Calculated properties

According to r2SCAN, GaHfPd$_{2}$ [Pmmn, orthorhombic] has a shortest Pd–Ga bond length of 2.69 Å and a shortest Pd–Hf bond length of 2.76 Å.

At the r2SCAN level, Mn$_{2}$Pd$_{3}$Sb [P-3m1, trigonal] shows a shortest Mn–Pd bond length of 2.64 Å and a shortest Pd–Sb bond length of 2.75 Å.

At the r2SCAN level, AlMg$_{2}$Rh$_{3}$ [Cmmm, orthorhombic] shows a shortest Rh–Al bond length of 2.56 Å and a shortest Mg–Rh bond length of 2.64 Å.

According to r2SCAN, Mn$_{3}$Ni$_{2}$Si [Fd-3m, cubic] has a shortest Ni–Si bond length of 2.32 Å and a shortest Mn–Ni bond length of 2.52 Å.

According to r2SCAN, FeNb$_{2}$Si$_{2}$ [C2/m, monoclinic] has a shortest Fe–Si bond length of 2.20 Å and a shortest Nb–Si bond length of 2.60 Å.

According to r2SCAN, ordered Hf$_{0.5}$Zr$_{4.5}$Sn [P4/mmm, tetragonal] has a shortest Hf–Zr bond length of 3.13 Å, a shortest Zr–Sn bond length of 3.13 Å and a first-neighbor distance r(Zr–Zr) of 3.13 Å.

According to r2SCAN+U, CoLa$_{2}$O$_{6}$Ru [P2$_{1}$/c, monoclinic] has a shortest Ru–O bond length of 1.95 Å, a shortest Co–O bond length of 2.08 Å and a shortest La–O bond length of 2.42 Å.

At the r2SCAN level, Ag$_{2}$Au$_{5}$Ga [Pbam, orthorhombic] shows a shortest Au–Ga bond length of 2.68 Å and a shortest Ag–Au bond length of 2.82 Å.

At the r2SCAN level, AlNbPd$_{6}$ [P4/mmm, tetragonal] shows a shortest Nb–Pd bond length of 2.76 Å, a shortest Pd–Al bond length of 2.76 Å and a first-neighbor distance r(Pd–Pd) of 2.76 Å.

According to r2SCAN, LaB2C2 [P4/mbm] has a shortest B–C bond length of 1.53 Å and a shortest La–C bond length of 2.84 Å.

At the r2SCAN level, Ag$_{5}$AlMg$_{2}$ [Pbam, orthorhombic] shows a shortest Ag–Al bond length of 2.72 Å and a shortest Mg–Ag bond length of 2.83 Å.

According to r2SCAN, RhRu$_{4}$Y$_{5}$ [P4/mmm, tetragonal] has a shortest Y–Ru bond length of 2.91 Å and a shortest Y–Rh bond length of 2.96 Å.